crystal  symmetry  system  method  remark  result
Ag3Sn/SiGe(110) interface  -  -  r²SCAN  -  interface energy 0.81 J/m²
LaGa3Ge  Cmcm  -  r²SCAN  -  formation energy -0.46 eV/atom
scandium rhenium antimonide (Sc6ReSb2)  No. 189  (21-30) facet  r2SCAN+rVV10  -  surface energy 1.31 J/m2
Mo3S5Se  No. 156  -  HSE06+D3(BJ)  doubtful: it includes the strain energy of another functional's geometry  formation energy -0.99 eV/atom
cesium potassium magnesium oxide (Cs2K4Mg2O5)  No. 12  -  r²SCAN  -  mean Bader charge (Cs) 0.74 e; mean Bader charge (K) 0.80 e; mean Bader charge (Mg) 1.68 e; mean Bader charge (O) -1.61 e
EuPdAu4 intermetallic  No. 160  -  r²SCAN  -  magnetic moment 1.15 μB/atom
rubidium calcium plutonium oxide (Rb4CaPu3O8)  No. 166  -  r2SCAN+U  -  magnetic moment 0.88 μB/atom
La4RuAu intermetallic  No. 15  -  r²SCAN  -  elastic constant (C11) 68.4 GPa; elastic constant (C12) 36.0 GPa; elastic constant (C13) 25.5 GPa; elastic constant (C22) 75.4 GPa; elastic constant (C23) 24.5 GPa; elastic constant (C33) 55.2 GPa
IrPdCuAl intermetallic  No. 216  -  r²SCAN  -  resistivity at 300 K 5.7 μΩ cm
Y4NiIn intermetallic  No. 216  -  r²SCAN  -  interband ε2 (0.5 eV) 63; interband ε2 (0.75 eV) 39; interband ε2 (1 eV) 31; interband ε2 (1.25 eV) 26; interband ε2 (1.5 eV) 23; interband ε2 (2 eV) 21
In(SeO3)(OH)  No. 2  interstitial H  HSE06  -  transition level above valence band (+1/0) 3.25 eV; transition level below conduction band (+1/0) 1.91 eV; transition level above valence band (0/-1) 3.26 eV; transition level below conduction band (0/-1) 1.90 eV
Ag(001) bonded to CaTiO3(001)  -  -  r2SCAN+rVV10 with HSE06 band edges  -  electron barrier 0.29 eV